Crystal & Space group & observed & Method & Result \\
\hline
InPuOS$_2$ & P4/nmm & - & DFT (r2SCAN) & energy above hull 0.0 meV/atom; cohesive energy 4.83 eV/atom; states at Fermi level 0.41 per eV per atom; unenhanced Sommerfeld coefficient 4.85 mJ/(mol K²); density 7.52 g/cm³; formation energy with spin-orbit coupling -1.950 eV/atom \\
LaRh$_2$P$_2$ & I4/mmm & - & DFT (r2SCAN) & energy above hull 2 meV/atom; cohesive energy 5.55 eV/atom; states at Fermi level 0.43 per eV per atom; unenhanced Sommerfeld coefficient 5.10 mJ/(mol K²); density 7.95 g/cm³ \\
Y$_5$Si$_2$Te & I4/mcm & - & DFT (r2SCAN) & energy above hull 67 meV/atom; cohesive energy 4.89 eV/atom; states at Fermi level 0.64 per eV per atom; unenhanced Sommerfeld coefficient 12.00 mJ/(mol K²); density 5.06 g/cm³; formation energy with spin-orbit coupling -0.864 eV/atom \\
ScPdSn$_2$ & I4/mmm & - & DFT (r2SCAN) & energy above hull 91 meV/atom; cohesive energy 4.23 eV/atom; states at Fermi level 0.51 per eV per atom; unenhanced Sommerfeld coefficient 4.84 mJ/(mol K²); density 7.76 g/cm³; formation energy with spin-orbit coupling -0.565 eV/atom \\
V5SiB2 & I4/mcm & - & DFT (r2SCAN) & energy above hull 0.0 meV/atom; cohesive energy 5.81 eV/atom; states at Fermi level 0.42 per eV per atom; unenhanced Sommerfeld coefficient 7.84 mJ/(mol K²); density 5.71 g/cm³ \\
BiSc4TeSe2 & P2/m & - & DFT (r2SCAN) & energy above hull 56 meV/atom; cohesive energy 4.64 eV/atom; states at Fermi level 0.52 per eV per atom; unenhanced Sommerfeld coefficient 9.76 mJ/(mol K²); density 6.05 g/cm³; formation energy with spin-orbit coupling -1.412 eV/atom \\
Nb$_2$MoCo & P4/mmm & - & DFT (r2SCAN) & energy above hull 33 meV/atom; cohesive energy 5.90 eV/atom; states at Fermi level 0.54 per eV per atom; unenhanced Sommerfeld coefficient 5.12 mJ/(mol K²); density 9.01 g/cm³ \\
Fe$_3$Al (triiron aluminide) & P6$_3$/mmc & Fe3Al (Fm-3m): density = 6.7 g/cm³ & DFT (r2SCAN) & energy above hull 50 meV/atom; cohesive energy 4.53 eV/atom; states at Fermi level 0.46 per eV per atom; unenhanced Sommerfeld coefficient 4.32 mJ/(mol K²); density 6.59 g/cm³ \\